Simulation summary

crystal & symmetry & case & theory & remark & result & experiment \\
\hline
orthorhombic Sc$_{2}$Pd$_{3}$Cu$_{3}$ & Pmmm & - & r2SCAN & - & CIE L* 79; CIE a* -3; CIE 1976 b* coordinate 0.00; metric chroma C*$_{ab}$ 3 & - \\
hexagonal Ba$_{3}$(BO$_{3}$)As & P6$_{3}$/mmc & - & r²SCAN shifted to the HSE06 gap & - & computed absorption edge offset above E$_{g}$ 0.33 eV; E$_{onset}$ (direct absorption, α = 10/μm) 2.95 eV; direct-transition absorption coefficient α(589 nm) 0.00 per μm; theoretical maximum power conversion efficiency of a 0.5 μm thick solar cell from direct absorption 9.9 % & - \\
trigonal La$_{2}$Pt$_{4}$InSn & P$\bar{3}$m1 & - & r2SCAN & - & real part of the dielectric function at 633 nm -3.9; imaginary permittivity ε″ at 633 nm 9.4 & - \\
C3H4AgN3 & Pna21 & - & r²SCAN+rVV10 & without LO-TO splitting & highest phonon wavenumber at q = 0 (without LO–TO splitting) 3262 cm⁻¹ & - \\
monoclinic La$_{2}$Zr$_{2}$O$_{7}$ & C2/m & point defect O$_{\mathrm{i}}$, in the growth that favours it most & r²SCAN with HSE06 band edges & further charges may be stable & formation energy ΔE$_{f}$ with the Fermi level at the center of the bandgap 0.97 eV & - \\
Y12Cu6Bi & Im-3 & - & r2SCAN & - & total spin moment (SOC included) 1.31 μB per formula unit & - \\
orthorhombic MgZrZnAl & Pmmm & - & r2SCAN & - & density of states at the Fermi level 0.35 per eV per atom & - \\
tetragonal MnCo$_{2}$PtN & P4/mmm & - & r²SCAN with spin–orbit coupling & - & local orbital moment on Pt for spin quantisation along the a axis 0.093 μ_B; local orbital moment on N for spin quantisation along the a axis 0.003 μ_B & - \\
tetragonal Mn$_{5}$B$_{2}$Ga & I4/mcm & on the lattice of Mn5B2Si & PBEsol+DMFT & - & largest long-lived d-shell local moment in the paramagnetic state 1.048 μ_B; largest unscreened (instantaneous) d-shell local moment 2.186 μ_B; quasiparticle mass enhancement 2.434 & - \\
Ra4PoI5 & Immm & - & r²SCAN+rVV10 & - & small-sphere absorption in water over the 400–700 nm range 1.3 μm²/μm³; small-sphere absorption in water over the 700–1350 nm range 8.0 μm²/μm³ & - \\
K2NiF5 & P212121 & - & r²SCAN+U & - & ΔH$_{f}$ -2.56 eV atom⁻¹ & - \\
monoclinic Ti$_{2}$Cr$_{4}$Zn$_{3}$C$_{3}$ & C2/c & - & r2SCAN & - & maximum ρλ over the transport axes 72.6 ×10⁻¹⁶ Ω m² & - \\
CaGa2As2 & P63/mmc & interstitial H & HSE06 & - & (−/0) defect level above the top of the valence band 0.00 eV; (−/0) defect level below the bottom of the conduction band 0.48 eV & - \\
hexagonal GdHI$_{2}$ & P6$_{3}$/mmc & - & HSE06 & - & computed electronic band gap 3.71 eV & - \\
monoclinic Ra$_{2}$VSe$_{4}$ & P2$_{1}$/m & - & r²SCAN+rVV10 & - & minimum V–Se interatomic distance 2.31 Å; minimum Ra–Se interatomic distance 3.32 Å & - \\
antifluorite Li$_{2}$O & - & - & r2SCAN & - & ΔH$_{f}$ -1.98 eV atom⁻¹ & formation enthalpy -142.4 kcal/mol (fluorite type, 298 K) \\